CuI (space group P-3m1)
functional: r2SCAN shifted to the HSE06 gap with spin–orbit coupling
refractive index perpendicular to the c axis at 589 nm: 2.41
refractive index at 589 nm for light polarized along c: 2.49
experiment: CuI (F-43m): refractive index = 2.346 (at 589 nm, 298 K); CuI (marshite, F-43m): refractive index = 2.35 (at 589 nm)

SnBr4·5H2O (space group C2/c)
functional: r2SCAN+rVV10 shifted to the HSE06 gap
refractive index at 589 nm for light polarized along b: 1.77
n(589 nm) at 42° from c: 1.80
index of refraction at 589 nm along a principal axis tilted 26° from a: 1.85

Cs3V2Cl9 (space group P63/mmc)
functional: r2SCAN+U+rVV10 shifted to the HSE06 gap
refractive index perpendicular to the c axis at 589 nm: 1.81
refractive index at 589 nm for light polarized along c: 1.82

RbSrI2Br (space group P4/mmm)
functional: r2SCAN+rVV10 shifted to the HSE06 gap
refractive index perpendicular to the c axis at 589 nm: 1.78
refractive index at 589 nm for light polarized along c: 1.75

RaEu2F8 (space group C2/m)
functional: r2SCAN shifted to the HSE06 gap
n(589 nm) at 33° from c: 1.52
index of refraction at 589 nm along a principal axis tilted 24° from a: 1.54
refractive index at 589 nm for light polarized along b: 1.54

SrVSbO6 (space group P-31c)
functional: r2SCAN shifted to the HSE06 gap
refractive index perpendicular to the c axis at 589 nm: 2.25
refractive index at 589 nm for light polarized along c: 2.09

K4FeO4 (space group P-1)
functional: r2SCAN+U shifted to the HSE06 gap
n(589 nm) at 38° from c: 1.71
index of refraction at 589 nm along a principal axis tilted 35° from a: 1.92
index of refraction at 55° to the b-axis for a wavelength of 589 nm: 1.92

K2PtAs2 (space group Cmcm)
functional: r2SCAN+rVV10 shifted to the HSE06 gap
a-axis refractive index at 589 nm: 3.68
refractive index at 589 nm for light polarized along b: 3.90
refractive index at 589 nm for light polarized along c: 4.68

RbKAs2O6 (space group C2/c)
functional: r2SCAN shifted to the HSE06 gap
refractive index at 589 nm for light polarized along c: 1.62
refractive index at 589 nm for light polarized along b: 1.67
a-axis refractive index at 589 nm: 1.69

KMgMoCl6 (space group P-31c)
functional: r2SCAN+U+rVV10 shifted to the HSE06 gap
refractive index perpendicular to the c axis at 589 nm: 1.80
refractive index at 589 nm for light polarized along c: 1.77

C14H14N2S3 (space group P-1)
functional: r2SCAN+rVV10 shifted to the HSE06 gap
index of refraction at 589 nm along a principal axis tilted 25° from a: 1.76
n(589 nm) at 45° from c: 1.92
index of refraction at 38° to the b-axis for a wavelength of 589 nm: 2.54

C18H20Li2O12 (space group P-1)
functional: r2SCAN+rVV10 shifted to the HSE06 gap
index of refraction at 31° to the b-axis for a wavelength of 589 nm: 1.50
n(589 nm) at 13° from c: 2.01
index of refraction at 589 nm along a principal axis tilted 33° from a: 2.10

CdNpO4 (space group Cmmm)
functional: r2SCAN shifted to the HSE06 gap
a-axis refractive index at 589 nm: 2.28
refractive index at 589 nm for light polarized along b: 2.01
refractive index at 589 nm for light polarized along c: 2.36

Ca3CoO6 (space group C2)
functional: r2SCAN+U shifted to the HSE06 gap
n (λ = 589 nm, E nearly ⊥ ab): 2.75
refractive index at 589 nm for light polarized along b: 4.00
index of refraction at 589 nm along a principal axis tilted 3° from a: 4.28

VOF3 (space group P21/c)
functional: r2SCAN+rVV10 shifted to the HSE06 gap
n(589 nm) at 42° from c: 1.68
index of refraction at 589 nm along a principal axis tilted 43° from a: 1.80
refractive index at 589 nm for light polarized along b: 1.89

NaNpF5 (space group C2/c)
functional: r2SCAN shifted to the HSE06 gap
n(589 nm) at 3° from c: 1.42
refractive index at 589 nm nearly normal to the bc plane: 1.46
refractive index at 589 nm for light polarized along b: 1.46